Computed values

At the r2SCAN+rVV10 level, a-Si77B18H5 (2.435 g/cc) (remark: a learned potential made the glass) shows a vibrational entropy at 300 K of 2.19 k_B per atom and a zero-point vibrational energy of 74.7 meV/atom.